Simulation summary

Fe$_4$Co (Fmmm, No. 69) / r2SCAN (remark: metallic, and in good metals electrons carry most of the heat) / longitudinal sound speed 6.13 km/s / transverse sound speed 3.29 km/s / mean sound speed 3.67 km/s / Debye temperature 484 K / minimum lattice thermal conductivity 1.4 W/(m K)